[r2SCAN] Sr2CuSi2O7 in P-421m, neutral O vacancy, site 8f at 0.08 0.19 0.82, O-rich: formation energy before geometry optimization = 5.52 eV
[r2SCAN+rVV10] BiSb3S6 in P21/m, neutral Bi vacancy, Bi-rich: formation energy before geometry optimization = 4.08 eV